Computed values

r²SCAN gives hexagonal GdCuPb (P6<sub>3</sub>/mmc, #194) a nearest neighbours (Cu–Pb) of 2.65 Å and a nearest neighbours (Gd–Cu) of 3.26 Å.
r2SCAN+U and PBEsol+U predicts that Bi2Fe4O9 (Pbam) has a highest polar longitudinal frequency of 831 cm-1.
r²SCAN predicts that tetragonal Cu<sub>3</sub>MnSe<sub>4</sub> (I-42m, #121) (at a temperature of 300 K) has a cubic forces at classical thermal displacements percent of harmonic of 30, a four phonon percent of heat carrying phonons scattering of 27 and a tunnelling percent of conductivity of 3.
r2SCAN with HSE06 band edges gives Mo3S4 on SiGe(110) (remark: this method failed its lab check) an electron barrier of 0.55 eV and a hole barrier of 0.48 eV.
an independent-particle absorption spectrum (r2SCAN+U, shifted to HSE06's gap) predicts that cubic CaFe<sub>3</sub>Ti<sub>4</sub>O<sub>12</sub> (Im-3, #204) (gap: HSE06, wavelength: 589, thickness: 500) has a computed height of the onset of absorption above the band gap of 0.32 eV, a refractive index at 589 nm of 2.66 and a birefringence at 589 nm of 0.000.
r²SCAN gives monoclinic Na<sub>2</sub>Ho<sub>2</sub>B<sub>2</sub>TeO<sub>10</sub> (P2<sub>1</sub>/c, #14) (at a temperature of 300 K) a frequency below which heat is carried in 100 nm grains (50%) of 64 cm-1 and a frequency below which heat is carried in 100 nm grains (90%) of 199 cm-1.
r2SCAN+rVV10 gives rhombohedral Pb<sub>3</sub>I<sub>4</sub>Br<sub>2</sub> (R-3m, #166) an energy above hull of 16 meV/atom, a cohesive energy of 2.83 eV/atom, a density of 5.96 g/cm³ and a formation energy with spin-orbit coupling of -0.735 eV/atom.
r²SCAN predicts that monoclinic ZrWTeO<sub>8</sub> (P2, #3) has a volume of 12.9 Å³ per atom.